potassium strontium bismuth telluride KSr$_7$Bi$_3$Te$_3$ in R3, #146
functional: r2SCAN+rVV10
unit cell volume (hexagonal axes): 1525 Å³
number of formula units Z: 3

RbSb2O5F in Cm
functional: r2SCAN+rVV10
volume of the unit cell (Z = 2): 304.4 Å³

K-Cd-In compound K$_2$CdIn$_7$ in P$\bar{4}$m2, #115
functional: r2SCAN meta-GGA
volume of the conventional unit cell (Z = 1): 295.2 Å³

Cu2TeS in Cmc21
functional: r2SCAN meta-GGA
unit cell volume: 331.3 Å³
number of atoms in the cell: 16
volume per atom: 20.70 Å³

manganese vanadium iodide Mn$_2$VI$_6$ in C2/m, #12
functional: r2SCAN+U+rVV10
conventional cell volume (18 atoms): 605.2 Å³

ditantalum pentoxide (Ta$_2$O$_5$) in C2/m, #12
functional: HSE06 hybrid DFT
volume of the unit cell: 192.8 Å³
number of formula units Z: 2

Cs2AuN3 in P4/mmm, #123
functional: r2SCAN+rVV10
unit cell volume (Z = 1): 162.1 Å³

LaSi$_3$As$_5$ in P2$_1$, #4
functional: r2SCAN+rVV10
unit cell volume (Z = 4): 831.2 Å³

CsSb4O6I in P6/mmm
functional: rev-vdW-DF2
volume of the conventional unit cell: 285.4 Å³
number of atoms in the cell: 12

InAsS$_2$ in R$\bar{3}$m, #166
functional: r2SCAN meta-GGA
volume of the conventional unit cell (hexagonal axes, 12 atoms): 281.2 Å³
volume per atom: 23.43 Å³

Pa-Zr compound Pa$_5$Zr in C2/m, #12
functional: r2SCAN meta-GGA
unit cell volume (12 atoms): 290.4 Å³
volume per atom: 24.20 Å³

ordered Ge$_{0.5}$Si$_{0.5}$O$_2$ in C222$_1$, #20
functional: DFT (PBEsol)
unit-cell volume: 324.7 Å³
number of atoms in the cell: 24

Ni-Sn compound Ni$_2$Sn$_5$ in I4/mmm, #139
functional: r2SCAN meta-GGA
conventional cell volume (28 atoms): 598.6 Å³
volume per atom: 21.38 Å³

magnesium metagermanate (MgGeO$_3$) in P2$_1$/m, #11
functional: r2SCAN+D3(BJ)
unit cell volume (10 atoms): 118.4 Å³

Hg4TeSSe2 in Pm, #6
functional: MACE-MPA-0 (machine-learned potential)
volume of the unit cell: 252.7 Å³
number of formula units Z: 1

Pb2ZrTiO6 in Imm2
functional: LDA+U
conventional cell volume (20 atoms): 260.9 Å³